## Sr4HgTl3 (space group I4/mmm)
r2SCAN results
first-neighbor distance r(Sr–Hg): 3.48 angstrom
first-neighbor distance r(Sr–Tl): 3.48 angstrom

## FeRh2Al8 (space group Immm)
r2SCAN results
elastic constant C<sub>44</sub>: 109 GPa
elastic constant C<sub>55</sub>: 102 GPa
elastic constant C<sub>66</sub>: 70.3 GPa

## Al<sub>2</sub>Au<sub>2</sub>Ni<sub>2</sub>TiZr (space group P3m1)
PET-OMat-S (machine-learned potential) results
formation energy from the elements: -0.6 eV atom⁻¹

## PaGaI<sub>6</sub> (space group C2/m)
r2SCAN+rVV10 results
distance to the convex hull: 29 meV/atom
E<sub>coh</sub> per atom: 3.19 eV atom⁻¹
crystal density: 5.15 g/cm^3
DFT+SOC formation energy: -0.864 eV atom⁻¹